## rhombohedral La2N (R-3m, #166)
optB86b-vdW results
barrier to sliding: 0.36 meV/Å²
barrier to sliding, at the harder gap if there are two: 0.36 meV/Å²

## monoclinic As2Se6S (C2/m, #12)
r²SCAN+D4 results
barrier to sliding: 1.97 meV/Å²
barrier to sliding, at the harder gap if there are two: 1.97 meV/Å²